{"formula": "CoNi12Ge3", "sg": "P4/mmm", "xc": "r2SCAN meta-GGA", "magnetisation [T]": 0.37, "spin polarisation at Fermi level [%]": -62}
{"formula": "Zr3Co6P5", "sg": "Pmmn, No. 59", "xc": "r2SCAN meta-GGA", "magnetisation [T]": 0.042, "spin polarisation at Fermi level [%]": 12}
{"formula": "NaAmIrH6", "sg": "F-43m, No. 216", "xc": "r2SCAN meta-GGA", "magnetisation [T]": 0.82}
{"formula": "CuIn2Se2S2", "sg": "C2, No. 5", "xc": "r2SCAN+rVV10", "magnetisation [T]": 0.038, "spin polarisation at Fermi level [%]": -36}
{"formula": "Sr2La2MgRu3O12", "sg": "P1", "xc": "r2SCAN meta-GGA", "magnetisation [T]": 0.29, "spin polarisation at Fermi level [%]": -100}
{"formula": "Cs2Cr(SO4)2·6H2O", "sg": "P21/c", "xc": "r2SCAN+U", "magnetisation [T]": 0.13}
{"formula": "PbNiIO6", "sg": "P312, No. 149", "xc": "r2SCAN meta-GGA", "magnetisation [T]": 0.095}
{"formula": "RbNpWO6", "sg": "Imma, No. 74", "xc": "r2SCAN meta-GGA", "magnetisation [T]": 0.15}
{"formula": "NiMn2V3(PO4)6", "sg": "R3, No. 146", "xc": "r2SCAN+U", "magnetisation [T]": 0.080}
{"formula": "Mg3Cr3O8", "sg": "R-3m, No. 166", "xc": "r2SCAN+U", "magnetisation [T]": 0.64, "spin polarisation at Fermi level [%]": 100}
{"formula": "FeNi2Pt6", "sg": "Fmmm", "xc": "r2SCAN meta-GGA", "magnetisation [T]": 0.67, "spin polarisation at Fermi level [%]": -35}
{"formula": "AgNpO2(SeO3)", "sg": "P-1, No. 2", "xc": "r2SCAN+U", "magnetisation [T]": 0.20}
{"formula": "MnPa6Cl15", "sg": "Fmm2", "xc": "r2SCAN+U+rVV10", "magnetisation [T]": 0.036}
{"formula": "Li2NpSnCl8", "sg": "P-1, No. 2", "xc": "r2SCAN+rVV10", "magnetisation [T]": 0.11}
{"formula": "Ni4CuZn2", "sg": "Immm, No. 71", "xc": "r2SCAN meta-GGA", "magnetisation [T]": 0.24, "spin polarisation at Fermi level [%]": -55}
{"formula": "Hf2Ni9Zn", "sg": "P4/mmm, No. 123", "xc": "r2SCAN meta-GGA", "magnetisation [T]": 0.10, "spin polarisation at Fermi level [%]": -68}